Computed values

With r2SCAN meta-GGA, we obtain for Pt8ReO4(PO4)(SO4)6 (P-4) a ΔEf of -1.1 eV/atom.

With r2SCAN meta-GGA, we obtain for Sr3ZnAl3Ge2 (P-62m) a ΔEf of -0.4 eV/atom.

Calculations on ordered CaGa0.25Al0.75 (Pmm2) with r2SCAN meta-GGA yield a ΔEf of -0.3 eV/atom.

Calculations on Cs2ZnGe3Te8 (P212121) with revTPSS yield a ΔEf of -0.4 eV/atom.

With r2SCAN meta-GGA, we obtain for V2Ni5Rh2 (P-1) a ΔEf of -0.2 eV/atom.

Calculations on U2Ir2Sn (P4/mbm) with DFT (PBEsol) yield a ΔEf of -0.4 eV/atom.

Calculations on ordered PbGe0.75Sn0.25 (R3m) with DFT (PBEsol) yield a ΔEf of 0.2 eV/atom.

Calculations on Li2PdH2 (I4/mmm) with r2SCAN meta-GGA yield a ΔEf of -0.5 eV/atom.

Calculations on Na3In3CrBr8 (C2/m) with r2SCAN+U+rVV10 yield a ΔEf of -1.2 eV/atom.

With r2SCAN meta-GGA, we obtain for La6Ag5Ga (Immm) a ΔEf of -0.3 eV/atom.

With vdW-DF3-opt2, we obtain for Rb2KCu3Bi2 (R-3m) a ΔEf of -0.1 eV/atom.

With r2SCAN+rVV10, we obtain for CsRb2CdCl5 (I4/mcm) a ΔEf of -2.0 eV/atom.

Calculations on HfMo4C5 (I4/m) with r2SCAN meta-GGA yield a ΔEf of -0.1 eV/atom.

With r2SCAN meta-GGA, we obtain for IrSbP (Pbca) a ΔEf of -0.6 eV/atom.

With r2SCAN+D3(BJ), we obtain for CsKCAs2 (Cm) (3:3 superlattice) a ΔEf of -0.1 eV/atom.

Calculations on Pu2HCl8 (P-1) with r2SCAN+rVV10 yield a ΔEf of -2.0 eV/atom.

With DFT (PBEsol), we obtain for HfPdAg (I4mm) a ΔEf of -0.5 eV/atom.

With r2SCAN+rVV10, we obtain for TlErIn2Br6 (R3) a ΔEf of -1.3 eV/atom.

With r2SCAN+rVV10, we obtain for IrTaO5 (Cmmm) a ΔEf of -1.9 eV/atom.

Calculations on MgWO4 (C2/c) with r2SCAN meta-GGA yield a ΔEf of -2.6 eV/atom. As measured, MgWO4 (P2/c) has a formation enthalpy of -1517 kJ/mol (298 K).

With r2SCAN+rVV10, we obtain for AgPdSbTe3 (Pnma) a ΔEf of -0.2 eV/atom.

Calculations on ordered SrCd0.5Zn0.5OSe (P3m1) with r2SCAN meta-GGA yield a ΔEf of -1.9 eV/atom.

With r2SCAN meta-GGA, we obtain for PbGa2S4 (Fddd) a ΔEf of -0.8 eV/atom.

Calculations on In3CrO6 (P21/c) with r2SCAN+U yield a ΔEf of -2.0 eV/atom.